PBEsol run on Co5Pd2 (C2/m) finished: conventional cell volume (14 atoms) = 164.2 Å³, volume per atom = 11.73 Å³
r2SCAN+rVV10 run on TeSeO4 (P21) finished: volume of the conventional unit cell (Z = 2) = 173.8 Å³
HSE06 run on Cu2HgSiSTe2Se (Cm) finished: conventional cell volume (Z = 2) = 397.3 Å³, volume per atom = 24.83 Å³
PBEsol run on Ca3InN (Pm-3m) finished: unit cell volume (5 atoms) = 116.2 Å³, volume per atom = 23.23 Å³
r2SCAN run on Hg3ZnSe2Te2 (R3m) finished: unit cell volume (hexagonal axes) = 737.8 Å³, number of formula units Z = 3, volume per atom = 30.74 Å³
r2SCAN run on Cr2InB2 (Cmmm) finished: cell volume = 107.0 Å³, number of atoms in the cell = 10
MACE-MPA-0 (machine-learned potential) run on Sc2ZrAlN (P4/mmm) finished: conventional cell volume = 86.03 Å³, number of atoms in the cell = 5
r2SCAN+rVV10 run on Zn(IO3)2 (zinc iodate) (P21/c) finished: cell volume (18 atoms) = 255.6 Å³
r2SCAN+rVV10+SOC run on Pd6PTe2 (I4mm) finished: volume of the unit cell (Z = 2) = 323.6 Å³
r2SCAN run on Fe6Co5Ir (Immm) finished: unit cell volume (Z = 2) = 284.6 Å³
r2SCAN run on Li7Mn4As6 (Pmm2) finished: conventional cell volume (17 atoms) = 319.4 Å³, volume per atom = 18.79 Å³
r2SCAN run on Co2FeS4 (P4122) finished: cell volume (28 atoms) = 448.6 Å³
r2SCAN+rVV10 run on PbSnSSe (R3m) finished: cell volume V (hexagonal axes) = 318.7 Å³, number of formula units Z = 3
r2SCAN run on Nb4Co2C (Fd-3m) finished: unit cell volume (112 atoms) = 1595 Å³
r2SCAN run on LiCdBO3 (lithium cadmium borate) (P-1) finished: volume of the conventional unit cell (12 atoms) = 131.4 Å³, volume per atom = 10.95 Å³
SevenNet-l3i5 (machine-learned potential) run on Ni4Co (I4/m) finished: cell volume V = 108.2 Å³, number of atoms in the cell = 10, volume per atom = 10.82 Å³
HSE06 run on SrMgS2O8 (R-3) finished: volume of the unit cell (hexagonal axes, 36 atoms) = 431.9 Å³, volume per atom = 12.00 Å³
r2SCAN+rVV10 run on La3In4Ge (I4/mcm) finished: unit cell volume (32 atoms) = 902.4 Å³
r2SCAN+D3(BJ)-ATM run on Lu3Bi2SbO6 (C2/m) finished: volume of the conventional unit cell = 412.0 Å³, number of formula units Z = 2, volume per atom = 17.17 Å³
r2SCAN+rVV10 run on Cs8Co2S5Cl3 (Cm) finished: volume of the unit cell (36 atoms) = 1275 Å³, volume per atom = 35.43 Å³
LDA run on ZrPSe (Immm) finished: cell volume = 218.7 Å³, number of formula units Z = 4
r2SCAN+U run on RbLaO2 (R-3m) finished: unit-cell volume (hexagonal axes) = 237.2 Å³, number of formula units Z = 3
r2SCAN run on Hf2RuOs (Fm-3m) finished: volume of the conventional unit cell = 271.5 Å³, number of atoms in the cell = 16
r2SCAN run on RbNa2AgO2 (Pnnm) finished: cell volume V = 226.3 Å³, number of atoms in the cell = 12